Calculated properties

CaNiMnO(PO₄)₂ in Pnma by r2SCAN+U → shortest P–O distance 1.51 angstrom, shortest Mn–O distance 1.73 angstrom, shortest Ni–O distance 2.04 angstrom, shortest Ca–O distance 2.24 angstrom
amorphous Y2O3, O vacancy, mean over sites by HSE06 (remark: this method missed its lab check; a learned potential made the glass; only 2 of 6 sites gave a value) → vertical transition level (-1 → -2) relative to the valence band maximum 5.66 eV, -1 → -2 charge transition level below the conduction band bottom, atoms fixed in the relaxed structure of charge state -1 -0.53 eV
BaAg4In2 in I4/mcm by r2SCAN → E_form -0.25 eV atom⁻¹
rock-salt EuS in Fm3̄m by PBEsol → net spin moment 3.46 μB/atom [measured: saturation moment per atom = 3.44 μB (NaCl type, 0 K)]
TiNbRu₃Ag intermetallic in Amm2 by r2SCAN (remark: without LO-TO splitting) → highest-frequency Γ mode without LO–TO splitting 267 cm-1
64.9SnO₂–20.3In₂O₃–14.9Ga₂O₃ glass (mol%) by r2SCAN+rVV10 (remark: a learned potential made the glass; this method failed its lab check; its conductivities tend to be low) → thermal conductivity (Allen-Feldman, 600 K) 0.914 W/m·K
Cs₃SiF₇ in P4/mbm, positive charge carriers (holes) by HSE06 + SOC → Seebeck coefficient (1e+18 cm⁻³ doping, 600 K) 832 μV/K, Seebeck coefficient (1e+19 cm⁻³ doping, 600 K) 634 μV/K, Seebeck coefficient (1e+20 cm⁻³ doping, 600 K) 435 μV/K, Seebeck coefficient (1e+21 cm⁻³ doping, 600 K) 234 μV/K
scandium mercury telluride (Sc₇Hg₂Te₂) in Imm2 by r2SCAN+rVV10 → E_form -0.71 eV atom⁻¹
C₁₂H₁₄O₂ in P1̄ by r2SCAN+rVV10 → valence-band hole effective mass at an angle of 2° to a 2.1 mₑ, hole mass along an axis tilted 12° from [011̄] 23 mₑ
hafnium zirconium titanium silicide (HfZrTi₂Si₂) in Cm by HSE03 → cell volume per atom 17.2 Å³/atom
Ag₂BaGeS₄(110)/rhombohedral Al₂O₃(0001) junction by r2SCAN+rVV10 with HSE06 band edges → valence band offset (Ag₂BaGeS₄ relative to Al₂O₃) 3.73 eV, conduction band offset (Ag₂BaGeS₄ relative to Al₂O₃) -2.84 eV
cobalt vanadium oxide (CoV₅O₁₂) in P1 by HSE06 → clamped-ion dielectric permittivity ε(∞) 7.11, n 2.67, linear birefringence 0.613, R (below E_g) 0.206, electronic polarisability 38.6 Å³ per formula unit
Au2NbAl in P4/mmm by r2SCAN → λ_dip (reflectance) 670 nm, reflectivity at the bottom of the spectral dip 47 %
CaMg3Ga2 in Immm by r2SCAN → ε_2^inter(0.5 eV) 34, ε_2^inter(0.75 eV) 21, ε_2^inter(1 eV) 20, ε_2^inter(1.25 eV) 22, ε_2^inter(1.5 eV) 32, ε_2^inter(2 eV) 33
GeAsP in P2₁ by r2SCAN and r2SCAN+rVV10 → refractive index with the optical electric field at polar angle 6° from the z-axis and azimuthal angle 0° from the x-axis 3.316, refractive index with the optical electric field at polar angle 84° from the z-axis and azimuthal angle 180° from the x-axis 3.549, n (E ∥ b) 3.558
K₃Bi₃Ti₄V₂O₁₈ in Pm by r2SCAN → largest local moment 0.64 μ_B, μ_0M_s 0.00 T, energy change from FM to the most stable non-FM ordering -63 meV per magnetic atom
Sr₂LaCu₂GaO₇ in Ima2 by r2SCAN → electron effective mass along [001] 0.65 mₑ, electron m* (∥ b) 0.66 mₑ, effective electron mass in the a direction 26 mₑ
Na2Sr2NpO6 in C2/m by r2SCAN+U → depth of the opposite-spin VBM below the overall VBM 0.10 eV, opposite-spin CBM relative to the overall CBM 0.18 eV
Sc₂RhCoGa₄ intermetallic in Amm2 by SG4 → density of electronic states g(E) within roughly 0.2 eV on either side of the Fermi level 0.702 states/eV per atom
ordered Hf₀.₂₅Ti₀.₇₅Se₂ in C2/m by PBEsol → density of electronic states g(E) within roughly 0.4 eV on either side of the Fermi level 0.300 states/eV per atom
lanthanum thorium nitride (LaThN₂) in R3̄m by r2SCAN → calculated VBM–CBM gap 0.00 eV
TaAu5 in C2/m, at 12 GPa by r2SCAN+SOC → density of electronic states g(E) within roughly 0.2 eV on either side of the Fermi level 0.413 states/eV per atom
In₂Al₆Sb₅As₃ in P3m1, -1.5% biaxial strain in the (0001) plane by r2SCAN → cell volume per atom 27.7 Å³/atom
wurtzite ZnO in P63mc, La on Zn's site, in the growth that favours it most by r2SCAN with HSE06 band edges (remark: further charges may be stable) → defect formation energy of the +1 charge state for E_F at the valence band edge -1.31 eV, defect formation energy of the 0 charge state for E_F at the valence band edge 1.18 eV